Simulation summary

With HSE06 + spin-orbit coupling, we obtain for conduction electrons in H6 O6 Sr2 Zn1 in P2$_{1}$/c, #14 a highest power factor over relaxation time (300 K) of 2.7 ×10¹⁰ W/(m K² s), a highest power factor over relaxation time (600 K) of 7.4 ×10¹⁰ W/(m K² s) and a highest power factor over relaxation time (900 K) of 13 ×10¹⁰ W/(m K² s).